Calculated properties

## double perovskite Ca₂AlNbO₆
r2SCAN results
nearest neighbours (Al–O): 1.91 Å
nearest neighbours (Nb–O): 1.98 Å
nearest neighbours (Ca–O): 2.35 Å

## Tl₄Pa₃SbO₁₂ (Im-3m), 121Sb Mössbauer resonance
r2SCAN results
isomer shift against InSb (Sb): 7.37 mm/s
quadrupole coupling (Sb): 0.00 mm/s

## V₅Si (Cmmm)
r2SCAN results
volume: 13.0 Å³ per atom

## NiAl (110)/Sc-ended aluminium diboride-type ScB₂ (11−21)
r2SCAN+rVV10 results
work of separation: 2.14 J/m²
work of adhesion (at most twice the metal's surface energy): 2.14 J/m²
contact angle: 86 degrees
spacing: 1.70 Å

## Pd8SbAs2 (C2/m)
r2SCAN results
quadrupole coupling size (As): 32.2 MHz
highest NQR line (As): 16.5 MHz

## Hf2CoAs (P21/m)
r2SCAN results
states at the Fermi level per eV per atom of its element (Hf 5d): 0.57
states at the Fermi level per eV per atom of its element (Co 3d): 0.58
states at the Fermi level per eV per atom of its element (As 4s): 0.009
states at the Fermi level per eV per atom of its element (As 4p): 0.12

## Cs₄AtBr₃ (Cmmm)
r2SCAN+rVV10 results
mean Bader charge (Cs): 0.82 e
mean Bader charge (At): -0.77 e
mean Bader charge (Br): -0.84 e

## Y₄CNO₂ (I4/mmm), neutral interstitial nitrogen, 32-atom supercell, elemental reference states
PBEsol results
formation energy: -0.05 eV

## In₂S₂Te (R3m)
rVV10 results
formation energy: -0.46 eV per atom

## C₁₁H₂₁N₃ (Cc)
r2SCAN+rVV10 results
energy above hull: 101 meV/atom
cohesive energy: 4.37 eV/atom
density: 1.19 g/cm³

## UIrGe₂ (Immm)
r2SCAN results
mean Bader charge (U): 1.60 e
mean Bader charge (Ir): -1.29 e
mean Bader charge (Ge): -0.15 e

## MnO (Cm)
PBEsol results
magnetic moment: 0.00 μB per atom

## LaFeTeO₆ (P-31c), for T = 600 K
r2SCAN+U results
frequency below which heat is carried in 100 nm grains (50%): 74 cm-1
frequency below which heat is carried in 100 nm grains (90%): 289 cm-1

## HZnOF (Pmn2₁)
GW (G0W0@r2SCAN) results
calculated smallest direct gap: 5.800 eV

## La2N2S (C2/c), at 600 K
r2SCAN results
cubic forces at classical thermal displacements percent of harmonic: 22
four phonon percent of heat carrying phonons scattering: 12
tunnelling percent of conductivity: 14

## Cs₄Rb₂BiAs (P-6m2)
r2SCAN shifted to the HSE06 gap + spin-orbit coupling results
refractive index at 589 nm (across c): 1.96
refractive index at 589 nm (along c): 2.29

## La₃AuGa₂ (P4/mmm)
r2SCAN results
remark: metallic, and in good metals electrons carry most of the heat
bulk over shear modulus: 3.40
longitudinal sound speed: 3.24 km/s
transverse sound speed: 1.49 km/s
mean sound speed: 1.68 km/s
Debye temperature: 167 K
minimum lattice thermal conductivity: 0.39 W/(m K)

## PdAg7 (Fm-3m), (111) surface
r2SCAN+rVV10 results
surface energy: 1.27 J/m²

## CdSe (P6₃mc), yttrium atom occupying a cadmium lattice site, 2a position (0, 0, 0), optimal growth conditions for forming this defect
r2SCAN+rVV10 with HSE06 band edges results
formation energy with Fermi level in mid gap: 0.28 eV

## Sc₂GeO (P6₃/mmc)
PBEsol results
elastic constant C33: 238.7 GPa
elastic constant C44: 96.87 GPa
Poisson's ratio (Hill average): 0.249
longitudinal speed of sound in a polycrystal: 6.754 km/s
transverse speed of sound in a polycrystal: 3.905 km/s
elastic Debye temperature: 527.8 K

## Ca₂Mo₃O₈ (P6₃mc), for T = 300 K
r2SCAN+U results
median free path (heat carriers): 48 nm
median speed (heat carriers): 2.7 km/s
median lifetime (heat carriers): 15 ps

## Sn2Nb2O7 (Fd-3m)
HSE06 results
calculated band gap: 1.57 eV
experiment: band gap 2.4 eV (pyrochlore)

## MnPd5 (P-62m), double counting: fixed, kelvin: 600
r2SCAN+DMFT at 600 K with a fixed double counting, paramagnetic results
paramagnet's gap by DMFT: 0.0 eV
paramagnet's largest lasting local moment along one axis by DMFT: 4.20 μB
largest instantaneous local moment along one axis by DMFT: 4.27 μB

## ZrBr₂Cl₂ (P2/c)
r2SCAN+rVV10 results
field gradient Vzz (Zr): -2.01 ×10²¹ V/m²
field gradient's asymmetry (Zr): 0.26
quadrupole coupling size (Zr): 8.53 MHz
highest NQR line (Zr): 2.53 MHz
field gradient Vzz (Br): 9.06 ×10²¹ V/m²
field gradient's asymmetry (Br): 0.59

## Ag5Al4 (C2/m)
r2SCAN results
states at the Fermi level per eV per atom of its element (Ag 4d): 0.054
states at the Fermi level per eV per atom of its element (Al 3p): 0.28

## Na₆Hf₂O₇ (P-1)
HSE06 results
calculated band gap: 4.50 eV

## Pd₂SnS₁₂ (P-1)
r2SCAN+rVV10 results
shear modulus: 11 GPa
Young's modulus: 29 GPa

## K₄CeHo₃O₈ (R-3m)
r2SCAN+U results
remark: 4f levels left out
calculated band gap: 1.08 eV

## Heusler MgPd₂In
r2SCAN results
elastic constant (C11): 141 GPa
elastic constant (C12): 114 GPa
elastic constant (C44): 67.9 GPa

## Be₁₃C₅N₂ (P-3m1)
r2SCAN results
magnetic moment: 0.00 μB per atom

## CsEu2I5 (P21/c)
r2SCAN+rVV10 results
electron density of states mass: 0.69 m_e
effective density of conduction states at 300 K: 1.4e+19 per cm³
distance to the next conduction band of its spin: 0.09 eV
distance to the conduction bottom of the other spin: 0.43 eV
hole density of states mass: 37 m_e
effective density of valence states at 300 K: 5.6e+21 per cm³

## V₇Cr (I4/mmm)
r2SCAN results
colour CIELAB (L*): 79
colour CIELAB (a*): -3
colour CIELAB (b*): 3
colour CIELAB (C*): 4